Simulation summary

| Compound | Space group | Case | Functional | ω at 50% κph accumulation (100 nm grains) [cm^-1] | ω at 90% κph accumulation (100 nm grains) [cm^-1] |
|---|---|---|---|---|---|
| Cu2CdGeTe2Se2 | C2 | at 300 kelvin | r2SCAN+rVV10 | 38 | 96 |
| Ag6SiO4(SeO4) | I4_1/amd | at 300 kelvin | r2SCAN | 41 | 275 |
| InSbS | Cm | at 600 kelvin | r2SCAN+rVV10 | 40 | 80 |
| Cr2F5 | C2/c | at 300 kelvin | r2SCAN+U | 91 | 392 |
| CaZnCo2F8 | Cmmm | at 300 K | r2SCAN+U | 91 | 232 |
| LaScS3 | Pnma | at 300 kelvin | r2SCAN | 72 | 260 |
| ilmenite-type CdTiO3 | - | at 300 kelvin | r2SCAN | 73 | 271 |
| Sr3ScP3 | Pnma | at 600 kelvin | r2SCAN+rVV10 | 54 | 168 |
| BaSr2CaSb2O | I4mm | at 300 kelvin | r2SCAN+rVV10 | 53 | 150 |
| BaEu2PtO5 | P-4b2 | at 300 kelvin | r2SCAN | 70 | 275 |
| PrEr3S6 | P2_1/m | at 300 kelvin | r2SCAN | 58 | 115 |
| Ba3TiSn2O9 | P-3m1 | at 600 kelvin | r2SCAN | 81 | 268 |
| SrCaTe2 | P4/mmm | at 600 K | r2SCAN+rVV10 | 63 | 107 |
| In2Se3 | I41md | at 300 K | r2SCAN+rVV10 | 28 | 116 |
| Sr6TeSe3S2 | C2/m | at 600 kelvin | r2SCAN+rVV10 | 58 | 110 |
| Cu(NO3)2 | P-1 | at 300 kelvin | r2SCAN+rVV10 | 71 | 177 |